Computed values

compound; space group; system; theory; result
film of cubic AuZn(110) on cubic ZnS(110); -; -; r2SCAN+rVV10; "shortest interatomic distance across the interface 2.29 angstrom; interface dipole -0.159 eV"
TlHoSiS₄; P2₁/m; -; r2SCAN+rVV10; formation enthalpy -1.36 eV/atom
RuIrNi₄Al₂C; P4/mmm; +2.4% uniaxial strain along [110]; DFT (r2SCAN); computed VBM–CBM gap 0.00 eV
LaCoSeO₆; P312; at 600 K; r2SCAN+U; "cubic anharmonicity of the forces at classical thermal amplitudes as a percentage of the harmonic term 17; percentage of the inverse lifetime of heat-carrying phonons due to four-phonon collisions 8; percentage contribution of tunneling to thermal conductivity 7"